Calculated properties

* HgBaS2 [Pmc21]: MS2 conventional cell volume (Z = 4) 449.6 Å³
* SnRa2 [Pnma]: r2SCAN unit cell volume (Z = 4) 584.8 Å³
* Zr3Te2S [R32]: PBE unit cell volume (hexagonal axes) 400.2 Å³, number of atoms in the cell 18
* BiIn2Zr12Sb [Fm-3]: r2SCAN unit cell volume (64 atoms) 1448 Å³, volume per atom 22.63 Å³